Simulation summary

compound	functional	remark	result
Fm-3m TaN(100) on Pnma PtSi(100)	r²SCAN+rVV10	-	work of separation 3.14 J/m²; shortest distance across 2.52 Å; contact potential -1.79 eV
LiBr(100) (Fm$\bar{3}$m) with a ZrSi$_2$(010) (Cmcm) overlayer	r²SCAN+rVV10	this method failed a lab check: work of separation	work of separation 0.684 J/m²
KPrS$_2$(10$\bar{1}$4) (R$\bar{3}$m) with an IrO$_2$(100) (P4$_2$/mnm) overlayer	r²SCAN+rVV10	this method failed a lab check: work of separation	work of separation 1.40 J/m²
PbTiO$_3$(100) (P4mm) with an Ir$_2$P(110) (Fm$\bar{3}$m) overlayer	r²SCAN+rVV10	this method failed a lab check: work of separation	work of separation 1.18 J/m²